Simulation summary

AuLiS2 [P1] was studied in GGA-PBE, where its unit-cell volume (Z = 4) equals 325.0 Å³ and its volume per atom equals 20.31 Å³.